Within HSE06 hybrid DFT, Li₂FeP₄O₁₂ (No. 7) is found to have a conventional cell volume of 921.1 Å³ and a number of atoms in the cell of 76. Pb₂TiSnO₆ (lead titanium tin oxide) (No. 123) was studied in CHGNet 0.3.0+D3(BJ) (machine-learned potential), where its conventional cell volume (10 atoms) equals 131.0 Å³ and its volume per atom equals 13.10 Å³. Zr2CN (P4/mmm) was studied in r2SCAN meta-GGA, where its conventional cell volume (4 atoms) equals 50.20 Å³ and its volume per atom equals 12.55 Å³. Zn₃Al₂Si₃P₈ (No. 217) was studied in LAK, where its conventional cell volume (Z = 4) equals 1276 Å³. intermetallic CaIrSn₂ (No. 63) was studied in r2SCAN meta-GGA, where its conventional cell volume (16 atoms) equals 356.0 Å³. Ga2RuIr (Fm-3m) was studied in SevenNet-l3i5 (machine-learned potential), where its conventional cell volume (Z = 4) equals 225.0 Å³ and its volume per atom equals 14.06 Å³. SiSn (P63mc) was studied in DFT (PBEsol), where its conventional cell volume equals 107.6 Å³, its number of formula units Z equals 2 and its volume per atom equals 26.91 Å³. Na₂HgSnSe₄ (sodium mercury tin selenide) (No. 82) was studied in HSE06 hybrid DFT, where its conventional cell volume equals 498.8 Å³ and its number of atoms in the cell equals 16. Within DFT (PBEsol), V3B3C (Cmcm) is found to have a conventional cell volume of 234.2 Å³, a number of atoms in the cell of 28 and a volume per atom of 8.363 Å³. Within r2SCAN meta-GGA, In2Ga5N5Sb2 (R3m) is found to have a conventional cell volume (hexagonal axes) of 694.8 Å³, a number of atoms in the cell of 42 and a volume per atom of 16.54 Å³. intermetallic KMnBi (No. 129) was studied in CHGNet 0.3.0 (machine-learned potential), where its conventional cell volume equals 198.3 Å³, its number of atoms in the cell equals 6 and its volume per atom equals 33.05 Å³. Within r2SCAN meta-GGA, Zn₂Cr₃O₈ (zinc chromium oxide) (No. 12) is found to have a conventional cell volume of 273.5 Å³ and a number of atoms in the cell of 26. Within r2SCAN meta-GGA, SnO (P63mc) is found to have a conventional cell volume of 86.88 Å³ and a number of atoms in the cell of 4. Within PBE+U, GdOs₂Pd₂B₄ (gadolinium osmium palladium boride) (No. 77) is found to have a conventional cell volume (18 atoms) of 235.3 Å³. InGaSbAs (No. 160) was studied in DFT (PBEsol), where its conventional cell volume (hexagonal axes, 12 atoms) equals 340.9 Å³. Within r2SCAN meta-GGA, Mn₃CrCo₄Ge₄ (manganese chromium cobalt germanide) (No. 12) is found to have a conventional cell volume of 305.2 Å³ and a number of formula units Z of 2. Within r2SCAN meta-GGA, Cs2FeF6 (P-3m1) is found to have a conventional cell volume of 162.8 Å³, a number of formula units Z of 1 and a volume per atom of 18.09 Å³. Within DFT (PBE), CaGa₂Sb₂ (calcium gallium antimonide) (No. 166) is found to have a conventional cell volume (hexagonal axes) of 432.1 Å³, a number of formula units Z of 3 and a volume per atom of 28.81 Å³. Within r2SCAN meta-GGA, intermetallic SmPdGa₃ (No. 119) is found to have a conventional cell volume (10 atoms) of 185.9 Å³. Within DFT (PBEsol), GeCSi₄ (No. 2) is found to have a conventional cell volume (Z = 2) of 200.2 Å³. Si2GeC (C2/m) was studied in DFT-LDA, where its conventional cell volume (16 atoms) equals 236.5 Å³. Rb₂CuMnSe₄ (rubidium copper manganese selenide) (No. 70) was studied in r2SCAN+rVV10, where its conventional cell volume equals 1805 Å³ and its number of formula units Z equals 8. Ti₂SO (No. 44) was studied in SevenNet-0+D3(BJ) (machine-learned potential), where its conventional cell volume (8 atoms) equals 97.43 Å³ and its volume per atom equals 12.18 Å³. Rh₅Ge₃ (rhodium germanide) (No. 55) was studied in r2SCAN meta-GGA, where its conventional cell volume equals 226.8 Å³ and its number of formula units Z equals 2. Within r2SCAN meta-GGA, Dy₂HfO₅ (dysprosium hafnium oxide) (No. 15) is found to have a conventional cell volume (Z = 4) of 432.3 Å³. Lu₅ScGa₁₀O₂₄ (lutetium scandium gallium oxide) (No. 5) was studied in r2SCAN meta-GGA, where its conventional cell volume equals 1806 Å³ and its number of formula units Z equals 4. spinel zinc gallium oxide (No. 227) was studied in PBEsol+D3(BJ), where its conventional cell volume equals 582.7 Å³ and its number of formula units Z equals 8. Within r2SCAN+rVV10, Rb₂NaNbS₄ (rubidium sodium niobium sulfide) (No. 70) is found to have a conventional cell volume of 2010 Å³ and a number of formula units Z of 8. intermetallic Zr₂Pd₃Cu₄ (No. 12) was studied in r2SCAN meta-GGA, where its conventional cell volume (Z = 2) equals 267.5 Å³. Sr4Li3AgAs4 (Imm2) was studied in DFT (PBEsol), where its conventional cell volume equals 558.8 Å³ and its number of atoms in the cell equals 24. WC-type molybdenum monocarbide was studied in DFT (PBEsol), where its conventional cell volume (Z = 1) equals 20.31 Å³. Within r2SCAN+rVV10, Cs₂ZrAs₂ (cesium zirconium arsenide) (No. 72) is found to have a conventional cell volume of 791.2 Å³ and a number of atoms in the cell of 20.